crystal; symmetry; method; result
SrAu₂Ga; Pnma; r2SCAN; "interband ε2 (0.5 eV) 54; interband ε2 (0.75 eV) 49; interband ε2 (1 eV) 54; interband ε2 (1.25 eV) 29; interband ε2 (1.5 eV) 23; interband ε2 (2 eV) 15"
YAlSn₂; P4/mmm; r2SCAN; "interband ε2 (3 eV) 13; interband ε2 (5 eV) 6.8"
BaMg₁₂; I4/mmm; r2SCAN; "interband ε2 (0.5 eV) 126; interband ε2 (0.75 eV) 72; interband ε2 (1 eV) 54; interband ε2 (1.25 eV) 57; interband ε2 (1.5 eV) 35; interband ε2 (2 eV) 14"
Sc2PtAuGe2; P3m1; r2SCAN; "interband ε2 (0.5 eV) 12; interband ε2 (0.75 eV) 20; interband ε2 (1 eV) 11; interband ε2 (1.25 eV) 9.0; interband ε2 (1.5 eV) 11; interband ε2 (2 eV) 22"
Pt₅AlSb; P4/mmm; r2SCAN; "interband ε2 (3 eV) 12; interband ε2 (5 eV) 6.2"
SrNi2Sb2; P4/nmm; r2SCAN; "interband ε2 (3 eV) 7.6; interband ε2 (5 eV) 6.8"
Nb₂Ga₃Al₄; C2/m; r2SCAN; "interband ε2 (0.5 eV) 20; interband ε2 (0.75 eV) 19; interband ε2 (1 eV) 23; interband ε2 (1.25 eV) 19; interband ε2 (1.5 eV) 22; interband ε2 (2 eV) 28"
AgSn₂Sb₂; C2/m; r²SCAN+rVV10; "interband ε2 (3 eV) 15; interband ε2 (5 eV) 5.2"
Sr₃Ir₂Ga₉; Immm; r2SCAN; "interband ε2 (0.5 eV) 46; interband ε2 (0.75 eV) 35; interband ε2 (1 eV) 31; interband ε2 (1.25 eV) 30; interband ε2 (1.5 eV) 28; interband ε2 (2 eV) 20"
Ir2B3; P63/mmc; r2SCAN; "interband ε2 (3 eV) 11; interband ε2 (5 eV) 13"
La₂RhAg₂; C2/m; r2SCAN; "interband ε2 (3 eV) 13; interband ε2 (5 eV) 5.6"
SrNi₂In; R3m; r2SCAN; "interband ε2 (0.5 eV) 20; interband ε2 (0.75 eV) 53; interband ε2 (1 eV) 47; interband ε2 (1.25 eV) 32; interband ε2 (1.5 eV) 22; interband ε2 (2 eV) 15"